Computed values

formula, symmetry, system, experiment, functional, remark, result
ordered Mg0.5Zn0.5O, R3m, "biaxial ε_∥ = +1.5%, (0001) plane", -, rigid-ion Morse (force field), -, lowest zone-centre optic mode frequency (negative when imaginary) 119.8 cm⁻¹
HfTiCN, P4/mmm, -, -, r2SCAN, -, lowest zone-centre optic mode frequency (negative when imaginary) 223.4 cm⁻¹; phonon-limited basal-plane resistivity at room temperature 15.72 μΩ·cm; ρ_ph(300 K) along c 16.51 μΩ·cm; electron-phonon coupling constant λ 0.513; electronic MFP λ_e (T = 300 K) 6.873 nm
AlScLa2O6, P4/mmm, under an applied pressure of 7.5 GPa, -, PBEsol, doubtful: two programs disagree under PBEsol, lowest zone-centre optic mode frequency (negative when imaginary) -139.5 cm⁻¹
α-Sn, Fd-3m, -3% biaxial strain in the (001) plane, -, PBEsol, -, lowest zone-centre optic mode frequency (negative when imaginary) 189.1 cm⁻¹
wurtzite AlN, P63mc, at 4 GPa, -, PET-OMat-S (machine-learned potential), -, lowest zone-centre optic mode frequency (negative when imaginary) 229.5 cm⁻¹
Cu2RbKO3, R-3m, -, -, MACE-MPA-0 (machine-learned potential), -, lowest zone-centre optic mode frequency (negative when imaginary) -126.6 cm⁻¹
half-Heusler PdTiGe, -, -, -, PET-OMat-S+D3(BJ) (machine-learned potential), -, lowest zone-centre optic mode frequency (negative when imaginary) 214.6 cm⁻¹; direction-averaged lattice contribution to the thermal conductivity at room temperature 27.70 W m⁻¹ K⁻¹; average κ_L at room temperature (isotopically pure) 29.65 W m⁻¹ K⁻¹
Ta2VWC2, P3m1, -, -, MACE-MPA-0 (machine-learned potential), -, lowest zone-centre optic mode frequency (negative when imaginary) 62.26 cm⁻¹
L12 Cu3Pt, -, "biaxial ε_∥ = +1.5%, (111) plane", "unstrained Cu3Pt (Pm-3m): resistivity 2.7 μΩ cm (298 K, ordered, phonon part only); unstrained Cu3Pt (ordered L1_2, Pm-3m): resistivity 2.7 μΩ cm (298 K, phonon part only, residual resistivity subtracted)", PBEsol, -, lowest zone-centre optic mode frequency (negative when imaginary) 133.0 cm⁻¹; phonon-limited basal-plane resistivity at room temperature 3.423 μΩ·cm; ρ_ph(300 K) along c 2.967 μΩ·cm; electron-phonon coupling constant λ 0.117; electronic MFP λ_e (T = 300 K) 29.91 nm
ScAlAs2, P-4m2, -, -, r2SCAN, -, lowest zone-centre optic mode frequency (negative when imaginary) 78.81 cm⁻¹
TaInS2Se2, Pm, "+1% (100) biaxial strain, out-of-plane dimension fixed", -, PET-MAD-S 1.6+D3(BJ) (machine-learned potential), -, lowest zone-centre optic mode frequency (negative when imaginary) -52.60 cm⁻¹
Al2CuIr, P4/mmm, -, -, PET-OMAD-S (machine-learned potential), -, lowest zone-centre optic mode frequency (negative when imaginary) 122.3 cm⁻¹